formula & space group & theory & color coordinate L* & CIELAB red-green coordinate a* & yellowness (b*) & metric chroma C*$_{ab}$ \\
\hline
intermetallic Sr$_2$PdAuIn$_4$ & Amm2 & r2SCAN & 79 & -3 & -1 & 3 \\
Y3Ir7Si4 & C2/m & r2SCAN & 77 & 2 & 1 & 2 \\
Ba2CuAu6Ge & R-3m & r2SCAN & 75 & 0.00 & -2 & 2 \\
IrAsTe$_4$ & P2/m & r²SCAN+rVV10 & 82 & -1 & -3 & 3 \\
intermetallic Hf$_6$AuAl$_2$ & P$\bar{6}$2m & r2SCAN & 79 & -1 & -1 & 2 \\
intermetallic La$_2$MgPt$_3$Al$_4$ & P$\bar{4}$m2 & r2SCAN & 78 & 2 & 3 & 3 \\
Tb2MgPd2 & P4/mbm & r2SCAN & 78 & 0.00 & 6 & 6 \\
intermetallic SrMg$_2$Zn$_9$ & R$\bar{3}$m & r2SCAN & 88 & -1 & -2 & 2 \\
intermetallic Mg$_5$AuGa$_4$ & P4/mmm & r2SCAN & 93 & 3 & 13 & 13 \\
α-MoSi$_2$ & I4/mmm & r2SCAN & 74 & 0.00 & -6 & 6 \\
Sc$_3$Ni$_2$Si$_3$ (scandium nickel silicide) & Cmcm & r2SCAN & 74 & 0.00 & 5 & 5 \\
TaNb14Rh & P4/mmm & r2SCAN & 83 & 2 & 3 & 4 \\
intermetallic NbV$_2$In & P4/mmm & r2SCAN & 78 & 0.00 & -1 & 1 \\
ScNiPdIn & F-43m & r2SCAN & 74 & 0.00 & 7 & 7 \\
Ca$_4$Cu$_3$Sb$_8$ (calcium copper antimonide) & P$\bar{4}$m2 & r²SCAN+rVV10 & 78 & 1 & 29 & 29 \\
Y$_3$HfAs$_4$ (yttrium hafnium arsenide) & Cmmm & r2SCAN & 67 & -2 & -3 & 3 \\
HfNbMn2 & I4/mmm & r2SCAN & 84 & -4 & 1 & 4 \\
intermetallic Ba$_3$Rh$_2$In$_4$ & C2/m & r2SCAN & 77 & -2 & 6 & 7 \\
Au$_2$CuSi (gold copper silicide) & Imm2 & r2SCAN & 83 & -1 & 2 & 2 \\
Cu$_3$Si (copper silicide) & Pm$\bar{3}$m & r2SCAN & 90 & -2 & 20 & 20 \\
ThMo2Si2C & P4/mmm & r2SCAN & 76 & 7 & 4 & 8 \\
intermetallic ZnGa$_{12}$Al$_6$ & R$\bar{3}$ & r2SCAN & 96 & 0.00 & 0.00 & 0.00 \\
intermetallic LaAuBi & P6$_3$/mmc & r²SCAN+rVV10 & 77 & 1 & 3 & 3 \\
La3Cu2 & P4/mbm & r2SCAN & 85 & -1 & 9 & 9 \\